Compound & Symmetry & Case & Method & Remark & Result \\
\hline
chalcopyrite GaCuSe$_2$ & I-42d & $\mathrm{Ga_{i}}$ center & r²SCAN with HSE06 band edges & - & emission bandwidth at 300 K for electron capture by a center of charge +2 0.21 eV \\
La3CoWO6S3 & P63/m & Mg on La's site & r²SCAN with HSE06 band edges & further charges may be stable & emission bandwidth at 300 K for electron capture by a center of charge 0 0.37 eV \\